First-principles data

Task: estimate the r2SCAN result for Cr2Mn3C2 (space group C2/c).
Answer: states at the Fermi level 0.33 per eV per atom